Within DFT-PBEsol, tetragonal Hf₂RhCu₃ (space group P4mm) is found to have a volume of the conventional unit cell of 89.76 Å³ and a number of atoms in the cell of 6. Within DFT (LDA), rock-salt ZrB is found to have a conventional cell volume of 112.6 Å³ and a number of atoms in the cell of 8. Within PBE+rVV10L, WC-type NbN (space group P-6m2) is found to have a cell volume V (Z = 1) of 21.72 Å³ and a volume per atom of 10.86 Å³. orthorhombic BaSrAu₃Al₄As (space group Pmm2) was studied in DFT-HSE06, where its volume of the unit cell equals 220.9 Å³, its number of formula units Z equals 1 and its volume per atom equals 22.09 Å³. Within r2SCAN+rVV10, Sb3Te5 (space group C2/m) is found to have a unit cell volume (Z = 20) of 5253 Å³ and a volume per atom of 32.83 Å³. SrZnBiSb (space group I4/mmm) was studied in PET-OMat-S (machine-learned potential), where its conventional cell volume (Z = 4) equals 467.0 Å³ and its volume per atom equals 29.19 Å³. Within r2SCAN+rVV10, hexagonal VRh₃ (space group P6₃/mmc) is found to have a volume of the conventional unit cell (Z = 2) of 106.3 Å³. Within SevenNet-0 (machine-learned potential), trigonal RbLiPtF₆ (space group P312) is found to have a volume of the conventional unit cell (9 atoms) of 153.5 Å³. cubic K₃SbCl₆ (space group Fm3̄m) was studied in DFT-PBEsol, where its cell volume equals 1351 Å³, its number of atoms in the cell equals 40 and its volume per atom equals 33.77 Å³. Rh3Pd3Zn3InGa2 (space group Cmm2) was studied in DFT-r2SCAN, where its unit cell volume (Z = 2) equals 342.8 Å³ and its volume per atom equals 14.28 Å³. tetragonal Sc₅Bi₄Se (space group I4/m) was studied in DFT-PBEsol, where its unit cell volume (20 atoms) equals 498.0 Å³. Within DFT-PBEsol, Ga4AsSb3 (space group Amm2) is found to have a cell volume (16 atoms) of 432.7 Å³.